{"formula": "ZrZnInAl", "sg": "Pmmm, #47", "case": "element: Zr", "xc": "PBEsol, harmonic, at constant volume", "harmonic heat capacity at 298 K by PBEsol [J/(mol K)]": 94.0}
{"formula": "BaB2C6", "sg": "P6/mmm, #191", "xc": "PBEsol, harmonic, at constant volume", "harmonic heat capacity at 298 K by PBEsol [J/(mol K)]": 101.7}